DFT results

* Ba5Sb2Te (#62): r²SCAN+rVV10 density 5.17 g/cm³, cohesive energy 3.72 eV/atom
* Ag4CuAu3As4 (I-42m): PBEsol density 10.69 g/cm³, mean distance to the nearest neighbour 2.630 Å, lattice constant a 5.846 Å, lattice constant c 12.59 Å, mean distance from the As site to its 9 nearest neighbours 2.794 Å
* Ga7C (#10): r2SCAN density 5.48 g/cm³, energy above competing phases 53 meV/atom, cohesive energy 3.38 eV/atom, states at Fermi level 0.21 per eV per atom
* YFe2B2 (I4/mmm): PBEsol density 6.23 g/cm³, energy above competing phases 4 meV/atom, states at Fermi level 0.59 per eV per atom
* AgSbTe3 (#5): r²SCAN+rVV10 density 6.70 g/cm³, energy above competing phases 13 meV/atom, cohesive energy 2.77 eV/atom
* Zr2Ni12P7 (#174): r2SCAN density 7.42 g/cm³, energy above competing phases 1 meV/atom, cohesive energy 5.11 eV/atom, states at Fermi level 0.35 per eV per atom
* silicon monosulfide (#62): vdW-DF-cx density 2.71 g/cm³, energy above competing phases 184 meV/atom, states at Fermi level 0.04 per eV per atom [lab value: SiS (phase not stated): density 1.853 g/cm³ (288 K)]
* AgZn2InS4 (#82): r2SCAN density 4.58 g/cm³, energy above competing phases 13 meV/atom, cohesive energy 3.26 eV/atom
* Ba3TiO5 (I4/mcm): r2SCAN density 5.64 g/cm³, energy above competing phases -7 meV/atom, cohesive energy 5.95 eV/atom
* CuCdO2 (#88): r²SCAN+U density 7.55 g/cm³
* ZnNi5 (#155): r2SCAN density 9.149 g/cm³, mean distance to the nearest neighbour 2.467 Å, lattice constant a 4.304 Å, lattice constant c 12.18 Å, shortest distance from Ni to another atom 2.458 Å
* Ti3Fe4Ga (#123): r2SCAN density 6.74 g/cm³
* LiCa4GaAs4 (#4): r2SCAN density 3.70 g/cm³, energy above competing phases -1 meV/atom, cohesive energy 3.64 eV/atom
* melt-quenched amorphous Si-Mg-Ca-O-N (cation ratio Si:Mg:Ca = 58:34:8, N/(N+O) = 0.24): r²SCAN+rVV10 (remark: a learned potential made the glass) density 2.76 g/cm³
* Sr2Mg3Au4Al (#115): r2SCAN density 7.62 g/cm³
* Ba3MnNb2O9 (P-3m1): r2SCAN density 6.29 g/cm³, energy above competing phases -46 meV/atom, cohesive energy 6.26 eV/atom [lab value: density 6.337 g/cm³ (perovskite, theoretical density from lattice constants)]